{"formula": "Pt5Sn2", "sg": "P4/mmm", "xc": "DFT (PBE)", "cell volume V (7 atoms) [Å³]": 126.2}
{"formula": "La4PdTe3", "sg": "P2/c", "xc": "r2SCAN+rVV10", "cell volume V [Å³]": 521.3, "number of formula units Z": 2, "volume per atom [Å³]": 32.58}
{"formula": "Na2LiTaNb2O6", "sg": "P63/mmc", "xc": "DFT (r2SCAN)", "cell volume V [Å³]": 249.8, "number of formula units Z": 2}
{"formula": "scandium chromate", "sg": "P213", "xc": "DFT (r2SCAN)", "cell volume V (Z = 4) [Å³]": 1180}
{"formula": "Cu2O12Ta2Ti2Zn", "sg": "Pnnn", "xc": "r2SCAN+U", "cell volume V [Å³]": 414.6, "number of formula units Z": 2}
{"formula": "AlLaZn", "sg": "C2/m", "xc": "hybrid DFT (HSE06)", "cell volume V [Å³]": 280.8, "number of formula units Z": 4, "volume per atom [Å³]": 23.40}
{"formula": "Co3Fe", "sg": "P4/mmm", "xc": "PET-OMat-S (machine-learned potential)", "cell volume V [Å³]": 44.38, "number of formula units Z": 1, "volume per atom [Å³]": 11.10}
{"formula": "AlGaPd2Zn4", "sg": "P-6m2", "xc": "SevenNet-l3i5 (machine-learned potential)", "cell volume V [Å³]": 126.7, "number of formula units Z": 1}
{"formula": "FeGaIr2PdTi2Zn", "sg": "I212121", "xc": "DFT (r2SCAN)", "cell volume V (32 atoms) [Å³]": 444.5}
{"formula": "BiHf2Sb5", "sg": "Cm", "xc": "DFT (r2SCAN)", "cell volume V (Z = 2) [Å³]": 406.7}
{"formula": "ZrRuBi", "sg": "F-43m", "xc": "r2SCAN+rVV10", "cell volume V [Å³]": 262.6, "number of atoms in the cell": 12}
{"formula": "Ir3V", "sg": "Pm-3m", "xc": "SG4", "cell volume V [Å³]": 54.66, "number of formula units Z": 1, "volume per atom [Å³]": 13.66}
{"formula": "CaGeCl4", "sg": "C2/m", "xc": "r2SCAN+rVV10", "cell volume V [Å³]": 317.5, "number of formula units Z": 2, "volume per atom [Å³]": 26.46}
{"formula": "CsS12Zr14", "sg": "Cmmm", "xc": "DFT (r2SCAN)", "cell volume V [Å³]": 1130, "number of formula units Z": 2}
{"formula": "tin telluride", "sg": "Pnma", "xc": "DFT (r2SCAN)", "cell volume V (8 atoms) [Å³]": 263.9}
{"formula": "AsGeNb", "sg": "P4/nmm", "xc": "DFT (r2SCAN)", "cell volume V [Å³]": 102.2, "number of atoms in the cell": 6}